Simulation summary

According to MACE-MPA-0+D3(BJ) (machine-learned potential), monoclinic CuAgB2O4 [C2, No. 5] has a bulk modulus of 71 GPa.

At the DFT-r2SCAN level, orthorhombic MgZn10Ga2 intermetallic [Fmmm, No. 69] shows an interband part of Im ε(ω) at a photon energy of 3 eV of 9.4 and an interband part of Im ε(ω) at a photon energy of 5 eV of 1.9.

According to DFT-r2SCAN, rhombohedral MgAg6Zn8 intermetallic [R-3, No. 148] has a Re(ε) at 633 nm of -22 and a dielectric loss factor ε″ at 633 nm wavelength of 16.

At the DFT-r2SCAN level, tetragonal ordered Mg0.5Zn0.5Ga3 [P4/mmm, No. 123] shows a frequency of the lowest Γ-point optical mode (negative values denote imaginary frequencies) of 24.64 cm⁻¹.

According to r2SCAN+rVV10, AlB [R-3m] has a bulk resistivity × MFP, basal plane of 7.571 10⁻¹⁶ Ω m² and a ρ0 × λ (∥ c) of 7.978 10⁻¹⁶ Ω m².

According to r2SCAN+rVV10 with HSE06 band edges, P-3m1 SnS2(0001) on C2/c GdNbO4(110) (remark: 4f levels left out) has a valence-band edge of SnS2 above that of GdNbO4 of -0.907 eV and a conduction-band edge of SnS2 above that of GdNbO4 of -3.81 eV.

According to r2SCAN+rVV10 with HSE06 band edges, a MgCl2/Bi2Te2Se van der Waals heterostructure (remark: this method failed a lab check: barrier for holes) has a valence-band edge of Bi2Te2Se above that of MgCl2 of 3.59 eV.

At the DFT-HSE06 level, rhombohedral Fe2Co2Pd3 intermetallic [R3m, No. 160] (+1.6% (0001) biaxial strain) shows a net spin moment of 1.6 μ_B/atom.

According to r2SCAN+rVV10, monoclinic cesium praseodymium neptunium selenide Cs2Pr2NpSe6 [C2/m, No. 12] has a spacing between the uppermost valence band and the next one of like spin of 0.02 eV.

At the r2SCAN+U level, rhombohedral calcium vanadium oxide CaV2O4 [R3m, No. 160] shows a shear modulus of elasticity of 46.4 GPa, a modulus of elasticity of 126 GPa, a Poisson ratio of 0.36, a calculated density of 4.04 g cm⁻³, a K of 148 GPa and a universal elastic anisotropy index of 0.56.

At the r2SCAN+U level, monoclinic sodium hafnium vanadium fluoride NaHf2VF11 [C2/m, No. 12] shows a C11 of 142 GPa, a C12 of 13.4 GPa, a C13 of 60.8 GPa, a C22 of 131 GPa, a C23 of 46.6 GPa and a C33 of 159 GPa.

At the r2SCAN with HSE06 band edges level, Ba2CaPd3O6 [Fmmm] (remark: only lower bounds) shows a Fermi-level limit for hole doping measured upward from the top of the valence band of -0.78 eV and an n-type Fermi-level limit below the conduction band edge of 1.30 eV.

According to DFT-r2SCAN, Sr2Pd3Si2 [C2/m] has a bulk modulus of 70 GPa.

According to DFT-r2SCAN, tetragonal yttrium zirconium arsenide Y2ZrAs3 [I4/mmm, No. 139] has a nearest-neighbour Zr–As distance of 2.76 angstrom and a nearest-neighbour Y–As distance of 2.84 angstrom.

At the DFT-HSE06 level, Cu on Ga's site next to Si on Ga's site in zinc-blende GaAs [F-43m] shows an association energy ((Cu_Ga-Si_Ga)^{×} formed from Cu_Ga′ + Si_Ga^{•}, energy released on pairing) of 0.39 eV and an association energy ((Cu_Ga-Si_Ga)′ formed from Cu_Ga′′ + Si_Ga^{•}, energy released on pairing) of 0.61 eV.

According to r2SCAN+rVV10 with HSE06 band edges, P63/mmc MnTe(0001) on R-3m RbYS2(0001) has a valence-band edge of MnTe above that of RbYS2 of -0.506 eV and a conduction-band edge of MnTe above that of RbYS2 of -2.66 eV.